Be [P63/mmc] was studied in r2SCAN+D3, where its volume of the conventional unit cell equals 15.38 Å³ and its number of atoms in the cell equals 2.
tetragonal Ag2BrCl [P4/mmm, No. 123] was studied in GGA-PBE, where its volume of the conventional unit cell equals 94.23 Å³ and its number of formula units Z equals 1.